We ran DFT (r2SCAN) on Zn₄Sn₃O₁₀ (space group #2) and found that its cell volume V is 581.9 Å³, its number of formula units Z is 3 and its volume per atom is 11.41 Å³.
We ran hybrid DFT (HSE06) on Ti₂RhZn (space group #225) and found that its cell volume V (Z = 4) is 240.3 Å³.
We ran PET-OMat-S (machine-learned potential) on FeSbO₄ (space group #109) and found that its cell volume V is 276.0 Å³ and its number of formula units Z is 4.
When Nb₃Cl₇ (space group #8) is calculated with r2SCAN+rVV10, the cell volume V (40 atoms) is 956.0 Å³.
We ran DFT (r2SCAN) on L21 Co₂ZrAl and found that its cell volume V is 224.8 Å³ and its number of atoms in the cell is 16.
We ran DFT (r2SCAN) on Mg₅Zr₄ (space group #139) and found that its cell volume V is 410.0 Å³, its number of atoms in the cell is 18 and its volume per atom is 22.78 Å³.
We ran DFT (r2SCAN) on Au3Pb2Bi (space group P3m1) and found that its cell volume V is 157.2 Å³ and its number of formula units Z is 1.
We ran rigid-ion Morse (force field) on TiGeO₄ (space group #65) and found that its cell volume V (12 atoms) is 119.1 Å³.
When LiNbO₂ (space group #164) is calculated with SevenNet-l3i5 (machine-learned potential), the cell volume V is 174.4 Å³, the number of formula units Z is 4 and the volume per atom is 10.90 Å³.
When Fe6Co3Ni (space group Amm2) is calculated with DFT (PBEsol), the cell volume V (20 atoms) is 218.8 Å³ and the volume per atom is 10.94 Å³.
We ran r2SCAN+rVV10 on MgGa₂I₈ (space group #12) and found that its cell volume V (Z = 2) is 862.0 Å³.
When SrMgAg₂ (space group #166) is calculated with BEEF-vdW, the cell volume V (hexagonal axes, Z = 3) is 326.4 Å³ and the volume per atom is 27.20 Å³.
When MgScCuZn (space group #216) is calculated with optPBE-vdW, the cell volume V is 274.5 Å³ and the number of atoms in the cell is 16.
We ran r2SCAN+U on K2Mn3V2O8(CO3) (space group P63/m) and found that its cell volume V (38 atoms) is 521.0 Å³.
We ran DFT (r2SCAN) on GdNpO₄ (space group #123) and found that its cell volume V (6 atoms) is 77.04 Å³ and its volume per atom is 12.84 Å³.
We ran PBEsol0 on RbNiBiF₆ (space group #143) and found that its cell volume V is 156.7 Å³ and its number of formula units Z is 1.